Computed values

When ErCu2Ge2 in No. 139 is calculated with r²SCAN, the electrons per atom (filled shells, Er 5d) is 2.2, the band centre from the Fermi level (filled shells, Er 5d) is -3.08 eV, the electrons per atom (filled shells, Cu 3d) is 9.7, the band centre from the Fermi level (filled shells, Cu 3d) is -3.71 eV, the electrons per atom (filled shells, Ge 4s) is 1.4 and the band centre from the Fermi level (filled shells, Ge 4s) is -9.56 eV. When K2LuIO6 in No. 225 is calculated with r²SCAN, the electrons per atom (filled shells, I 5p) is 1.4, the band centre from the valence band top (filled shells, I 5p) is -6.23 eV, the electrons per atom (filled shells, O 2p) is 5.0 and the band centre from the valence band top (filled shells, O 2p) is -2.18 eV. When Ta4NiGa in No. 124 is calculated with r²SCAN, the electrons per atom (filled shells, Ta 5d) is 4.0, the band centre from the Fermi level (filled shells, Ta 5d) is -2.21 eV, the electrons per atom (filled shells, Ni 3d) is 8.7, the band centre from the Fermi level (filled shells, Ni 3d) is -3.02 eV, the electrons per atom (filled shells, Ga 4s) is 1.0 and the band centre from the Fermi level (filled shells, Ga 4s) is -7.57 eV. When MnOsSb2O6 in No. 14 is calculated with r2SCAN+U, the electrons per atom (filled shells, Mn 3d) is 5.2, the band centre from the valence band top (filled shells, Mn 3d) is -3.97 eV, the electrons per atom (filled shells, Os 5d) is 5.7, the band centre from the valence band top (filled shells, Os 5d) is -3.63 eV, the electrons per atom (filled shells, Sb 5s) is 1.6 and the band centre from the valence band top (filled shells, Sb 5s) is -7.26 eV. When W3Cr in No. 225 is calculated with r²SCAN, the electrons per atom (filled shells, W 5d) is 4.9, the band centre from the Fermi level (filled shells, W 5d) is -3.18 eV, the electrons per atom (filled shells, Cr 3d) is 5.1 and the band centre from the Fermi level (filled shells, Cr 3d) is -2.28 eV. We ran r²SCAN on Ba7PdAu4 in No. 8 and found that its electrons per atom (filled shells, Ba 5p) is 6.0, its band centre from the Fermi level (filled shells, Ba 5p) is -14.37 eV, its electrons per atom (filled shells, Pd 4d) is 9.7, its band centre from the Fermi level (filled shells, Pd 4d) is -2.83 eV, its electrons per atom (filled shells, Au 5d) is 9.9 and its band centre from the Fermi level (filled shells, Au 5d) is -4.69 eV. When Ca2RhAu3Ge4 in No. 115 is calculated with r²SCAN, the electrons per atom (filled shells, Ge 4p) is 3.1 and the band centre from the Fermi level (filled shells, Ge 4p) is -3.60 eV. We ran r2SCAN+rVV10 on La4SnGeTe2 in No. 10 and found that its electrons per atom (filled shells, Te 5s) is 1.6, its band centre from the Fermi level (filled shells, Te 5s) is -11.32 eV, its electrons per atom (filled shells, Te 5p) is 4.5 and its band centre from the Fermi level (filled shells, Te 5p) is -3.06 eV. When NaGa(SeO4)2 in No. 12 is calculated with r²SCAN, the electrons per atom (filled shells, Ga 4s) is 0.5, the band centre from the valence band top (filled shells, Ga 4s) is -7.34 eV, the electrons per atom (filled shells, Ga 4p) is 0.8, the band centre from the valence band top (filled shells, Ga 4p) is -5.43 eV, the electrons per atom (filled shells, Se 4p) is 1.4 and the band centre from the valence band top (filled shells, Se 4p) is -5.53 eV. We ran r²SCAN on Ca2CuAg in No. 38 and found that its electrons per atom (filled shells, Cu 3d) is 9.9, its band centre from the Fermi level (filled shells, Cu 3d) is -2.83 eV, its electrons per atom (filled shells, Ag 4d) is 9.9 and its band centre from the Fermi level (filled shells, Ag 4d) is -5.35 eV. When CsRb2IrCl6 in Pmmn is calculated with r2SCAN+rVV10, the electrons per atom (filled shells, Cl 3p) is 5.6 and the band centre from the valence band top (filled shells, Cl 3p) is -2.86 eV. We ran r²SCAN on ZrNi2 in Fd-3m and found that its electrons per atom (filled shells, Zr 4d) is 3.2, its band centre from the Fermi level (filled shells, Zr 4d) is -2.71 eV, its electrons per atom (filled shells, Ni 3d) is 8.8 and its band centre from the Fermi level (filled shells, Ni 3d) is -2.34 eV. When Zr2CoIrSb2 in No. 6 is calculated with r²SCAN, the electrons per atom (filled shells, Zr 4d) is 3.1, the band centre from the valence band top (filled shells, Zr 4d) is -2.12 eV, the electrons per atom (filled shells, Co 3d) is 8.1, the band centre from the valence band top (filled shells, Co 3d) is -1.24 eV, the electrons per atom (filled shells, Ir 5d) is 8.1 and the band centre from the valence band top (filled shells, Ir 5d) is -2.80 eV. We ran r²SCAN on LaAgAl2Si in Imm2 and found that its electrons per atom (filled shells, Al 3p) is 2.2, its band centre from the Fermi level (filled shells, Al 3p) is -3.70 eV, its electrons per atom (filled shells, Si 3p) is 3.0 and its band centre from the Fermi level (filled shells, Si 3p) is -3.64 eV. When Ra2Mn2OSe2F2 in I4/mmm is calculated with r²SCAN, the electrons per atom (filled shells, F 2p) is 5.8 and the band centre from the valence band top (filled shells, F 2p) is -5.37 eV. When ZnSO4 in No. 63 is calculated with r²SCAN, the electrons per atom (filled shells, Zn 3d) is 10, the band centre from the valence band top (filled shells, Zn 3d) is -4.26 eV, the electrons per atom (filled shells, S 3p) is 1.2, the band centre from the valence band top (filled shells, S 3p) is -6.60 eV, the electrons per atom (filled shells, O 2p) is 5.0 and the band centre from the valence band top (filled shells, O 2p) is -3.42 eV.